First-principles data

Calculations on AgZnInSe3 (space group Cc) (carriers: holes) with HSE06 hybrid DFT yield a HSE06 hole effective mass along the lightest direction of 0.29 m₀, a largest eigenvalue of the HSE06 hole effective mass tensor of 1.98 m₀, an assured valence-band density of states effective mass at the HSE06 level of 0.76 m₀, a p-type Fermi surface complexity factor calculated with the HSE06 hybrid functional of 1.3, an assured HSE06 complexity factor for holes of 1.3 and a HSE06 minimum direct VB1–VB2 splitting near the VBM of 0.06 eV.